Q: What does WC give for rock-salt barium monosulfide in Fm-3m?
A: The conventional cell volume (8 atoms) is 256.1 Å³.

Task: estimate the MACE-MPA-0 (machine-learned potential) result for PdCo2 in C2/c.
Answer: conventional cell volume 152.0 Å³ and number of formula units Z 4

Task: estimate the DFT (r2SCAN) result for ScRuAl5 in P4/mmm.
Answer: conventional cell volume 118.6 Å³, number of formula units Z 1 and volume per atom 16.94 Å³

Q: What does rigid-ion Morse (force field) give for SiO2 (silicon(IV) oxide) in I-4 (remark: doubtful)?
A: The conventional cell volume is 383.8 Å³, the number of formula units Z is 8 and the volume per atom is 15.99 Å³.

Q: What does optB88-vdW give for AlZn2SbO6 in R3?
A: The conventional cell volume (hexagonal axes) is 317.4 Å³, the number of formula units Z is 3 and the volume per atom is 10.58 Å³.

Q: What does DFT (PBEsol) give for Fe (elemental iron) in P6/mmm (remark: doubtful)?
A: The conventional cell volume is 30.94 Å³ and the number of atoms in the cell is 3.

Task: estimate the DFT (r2SCAN) result for ScMgAu4Zn2 in R-3m.
Answer: conventional cell volume (hexagonal axes, 24 atoms) 406.8 Å³ and volume per atom 16.95 Å³

Q: What does DFT (PBEsol) give for GaBiS4 in Cmmm?
A: The conventional cell volume (Z = 2) is 272.7 Å³.

Task: estimate the DFT (PBE) result for Sc6Fe2Sn in Immm.
Answer: conventional cell volume (36 atoms) 738.4 Å³

Q: What does r2SCAN+rVV10 give for Si3S4 in C2?
A: The conventional cell volume (154 atoms) is 3331 Å³.

Task: estimate the DFT (r2SCAN) result for KAlSe2 in I4/mcm.
Answer: conventional cell volume (Z = 4) 417.5 Å³ and volume per atom 26.09 Å³

Q: What does r2SCAN+rVV10 give for Cs2In2Sb3 in P21/c?
A: The conventional cell volume (56 atoms) is 2175 Å³.